Simulation summary

We ran HSE06 hybrid DFT on InAl₃P₂SbAs (Cm, No. 8) and found that its mean atomic volume is 24.3 Å³/atom. We ran r²SCAN+rVV10 on W(BO₃)₂ (C2/m, No. 12) and found that its mean atomic volume is 11.8 Å³/atom.